{"formula": "Ru₂RhAgAl₆", "sg": "Amm2, No. 38", "xc": "PET-OMat-S (machine-learned potential)", "bulk modulus [GPa]": 150}
{"formula": "Sc₄Pd₂CuIn", "sg": "R-3m, No. 166", "xc": "GGA-PBEsol", "bulk modulus [GPa]": 104}
{"formula": "C₅H₉LuN₂O₈", "sg": "C222₁, No. 20", "xc": "r2SCAN+rVV10", "bulk modulus [GPa]": 49}
{"formula": "Ba₃Mg₃Al₈", "sg": "Immm, No. 71", "xc": "r²SCAN", "bulk modulus [GPa]": 44}